DFT results

crystal; space group; system; functional; remark; result
CuAlCl4; P-42c; -; r²SCAN with spin–orbit coupling; -; "spin-splitting energy ΔE (VB) 0.00 meV; conduction band spin-splitting energy 0.00 meV"
chalcopyrite BeSiN2; -; -; DFT-r2SCAN; -; "Vzz(Be) 0.018 ×10²¹ V/m²; Be quadrupolar asymmetry parameter ηQ 0.00; magnitude of e²qQ/h at the Be site 0.023 MHz; frequency of the uppermost Be NQR line 0.012 MHz; Vzz(Si) -0.47 ×10²¹ V/m²; Si quadrupolar asymmetry parameter ηQ 0.00"
monoclinic FrCaAsO4; P2_1/m, #11; -; DFT-r2SCAN; -; electron effective mass 0.42 m₀
orthorhombic LiCe2GaS5; Cmc2_1, #36; -; DFT-r2SCAN; -; "formation energy relative to the convex hull 32 meV/atom; energy of cohesion 4.86 eV atom⁻¹; crystal density 4.53 g/cm3"
Sr2CuSi; R3m; -; r²SCAN+rVV10; -; "energy of cohesion 3.55 eV atom⁻¹; crystal density 3.53 g/cm3"
Sc6Zn2Ga; Immm; -; DFT-r2SCAN; -; "energy width ΔE of the hyperbolic window 0.00 eV; average imaginary part of the interband relative permittivity (800–2500 nm) 40"
tetragonal Ba9O8; I4/mmm, #139; spin-orbit: if heavy; r²SCAN with the coupling to phonons; -; linear specific heat coefficient γel (r2SCAN, incl. any SOC correction) 9.67 mJ/(mol K²)
monoclinic LiCrW2O8; C2/c, #15; -; r²SCAN+U; -; "vibrational free energy at 50 K 76 meV/atom; vibrational free energy at 100 K 75 meV/atom; vibrational free energy at 200 K 68 meV/atom; vibrational free energy at 298 K 54 meV/atom; vibrational free energy at 600 K -23 meV/atom; vibrational free energy at 1000 K -179 meV/atom"
delta-Ho2Si2O7; Pnma, #62; -; DFT-r2SCAN; -; formation energy from the elements -3.53 eV atom⁻¹
orthorhombic Sc3Fe4P4; Immm, #71; -; DFT-r2SCAN; With all its spins parallel, the crystal lies 28 meV per spin above this order in r2SCAN, which is far more than in the model. So its spins don't follow the model, and none of these values can be relied on; paramagnetic Curie–Weiss temperature 839 K
cubic Pd3Ga7; Im-3m, #229; neutral Pd-site vacancy (V_Pd), at the Pd-rich extreme; DFT-r2SCAN; -; "defect formation energy without geometry optimisation 2.37 eV; total magnetic moment change ΔM 0.0 μB"
Lu2GaTe; R-3m; -; DFT-HSE06; -; "DOS near EF (about ±0.2 eV) 0.291 states/eV per atom; mean Fermi speed 7.190 10⁵ m/s"
marcasite-type FeSe2; Pnnm; interstitial H, in the growth that favours it most; r²SCAN with HSE06 band edges; -; defect formation enthalpy with the Fermi energy at midgap 1.99 eV
orthorhombic TlMnHfS3; Cmcm, #63; -; DFT-r2SCAN; -; density of states at the Fermi energy 0.26 per eV per atom
VSi2 on diamond(110); -; -; DFT-r2SCAN; -; interfacial energy γ 3.90 J m-2
ScIn3 on diamond(110); -; -; r²SCAN with HSE06 band edges; this method failed its lab check; "ΦBn 4.10 eV; ΦBp 1.20 eV"
monoclinic Th4Pd10In21; C2/m, #12; -; DFT-r2SCAN; -; "average partial charge on thorium by Bader partitioning 1.62 e; average partial charge on palladium by Bader partitioning -0.95 e; average partial charge on indium by Bader partitioning 0.15 e"
Ra2ZnBi2; Ibam; -; r²SCAN+rVV10 shifted to the HSE06 gap; -; "refractive index na at 589 nm 4.04; index of refraction along b at a wavelength of 589 nm 3.94; n (E ∥ c, λ = 589 nm) 3.85"
monoclinic CuCo2(PO4)2; P2_1/c, #14; -; r²SCAN+U; -; bulk modulus 82 GPa
orthorhombic SrAu2Zn2; Fmmm, #69; -; MACE-MPA-0 (machine-learned potential); -; mean atomic volume 22.1 A^3/atom
RbNbSi3O9; P-6c2; -; r²SCAN shifted to the HSE06 gap; -; "lowest photon energy with direct absorption coefficient α_dir ≥ 1 μm⁻¹ 5.16 eV; calculated absorption onset relative to the band gap 0.02 eV; lowest photon energy with direct absorption coefficient α_dir ≥ 10 μm⁻¹ 5.34 eV; direct-transition absorption coefficient α(589 nm) 0.00 per μm; photovoltaic efficiency limit of a 0.5 μm film from direct optical transitions 0.0 %"
tetragonal PuNi2Si2; I4/mmm, #139; -; DFT-r2SCAN; -; "Si 3p electron count per atom (filled states) 2.8; centre of gravity of the occupied Si 3p states with respect to the Fermi energy -3.51 eV"
NaScGe2O6 pyroxene; -; (1 1 -1) slab; DFT-r2SCAN; -; surface energy per unit area 0.98 J m-2
tetragonal TiMo5Ga2; P-4m2, #115; -; DFT-r2SCAN; metallic, and in good metals electrons carry most of the heat; "ratio of bulk to shear moduli (K/G) 2.02; P-wave velocity VP 6.35 km/s; transverse wave speed cT 3.47 km/s; vm 3.87 km/s; Debye characteristic temperature 465 K; minimal lattice thermal conductivity (k_min) 1.2 W/mK"